Calculations on non-crystalline Ge0.27Se0.73 with r2SCAN+rVV10 (remark: a learned potential made the glass; this method failed its lab check; its conductivities tend to be low) yield a κ at 300 K in the Allen-Feldman model of 0.140 W/(m·K) and a thermal diffusivity α at 300 K of 0.113 mm²/s. With r2SCAN+rVV10, we obtain for non-crystalline B–C–H (60 at.% B, 7 at.% C and 33 at.% H, ρ = 1.481 g/cm³) (remark: a learned potential made the glass; the alloy has partly unmixed; this method failed its lab check; its conductivities tend to be low) a κ at 300 K in the Allen-Feldman model of 0.589 W/(m·K) and a thermal diffusivity α at 300 K of 0.294 mm²/s.